First-principles data

| compound | method | remark | barrier height Φ_Bn [eV] | barrier height Φ_Bp [eV] |
|---|---|---|---|---|
| TiRe/β-Ga2O3(010) metal-semiconductor junction | r2SCAN with HSE06 band edges | this method failed its lab check | 0.16 | 4.03 |
| Ru2B3/4H-SiC(0001) metal-semiconductor junction | r2SCAN with HSE06 band edges | this method failed its lab check | 0.00 | 3.14 |
| Ni2Si(001) on top of B6O(01-12) | r2SCAN+rVV10 with HSE06 band edges | this method failed a lab check: a barrier's change between two metals on one substrate | 1.18 | 1.62 |
| Pnma PtSi(011) on P4/nmm PrOCl(001) | r2SCAN+rVV10 with HSE06 band edges | this method failed a lab check: a barrier's change between two metals on one substrate; 4f levels left out | 2.44 | 3.45 |